{"formula": "LaYSb2O8", "sg": "I-4, tetragonal", "xc": "r2SCAN meta-GGA", "energy separation between the two highest valence bands [eV]": 0.00}